formula & space group & case & method & theoretical minimum vertical band gap [eV] \\
\hline
Cd5SSeTe3 & R3m & +1.6% uniaxial strain along [0001] & DD-r2SCANH & 1.220 \\
rhombohedral Al4C3 & R-3m & +1.2% uniaxial strain along [11-20] & LAK & 2.613 \\